- Sr4BiAsO [I4mm]: r2SCAN+rVV10 quadrupole coupling size (As) 23.6 MHz, highest NQR line (As) 11.8 MHz, field gradient Vzz (O) 2.48 ×10²¹ V/m², field gradient's asymmetry (O) 0.00, quadrupole coupling size (O) 1.54 MHz, highest NQR line (O) 0.461 MHz
- K2CdO2(211) surface [Pbcn]: DFT-r2SCAN surface energy 0.45 J/m²
- orthorhombic BaAg2(011) on top of ferroelectric orthorhombic HfO2(210): r2SCAN+rVV10 shortest distance across 2.46 Å, interface dipole -0.95 eV
- GdNi5 [P6/mmm]: DFT-r2SCAN shear modulus 76.4 GPa, Young's modulus 198 GPa, Poisson ratio 0.30, density 9.34 g/cm³, hydrostatic bulk modulus 162 GPa, universal anisotropy index 0.12 [measured: density 9.07 g/cm³ (CaCu5 type, X-ray density from lattice constants)]
- Hg2ZnSe3 [Cc]: r2SCAN+rVV10 calculated band gap 0.00 eV
- Bi2MnFeO6 [P1]: r2SCAN+U distance to the next valence band of its spin 0.47 eV
- WNbRuNi [Pmmm]: PET-OMat-S (machine-learned potential) lowest optical phonon at the zone centre (negative if imaginary) 96.59 cm⁻¹
- MgCo2RuC [P4/mmm]: DFT-r2SCAN shear modulus 78.5 GPa, Young's modulus 206 GPa, Poisson ratio 0.31, density 7.27 g/cm³, hydrostatic bulk modulus 179 GPa, universal anisotropy index 1.5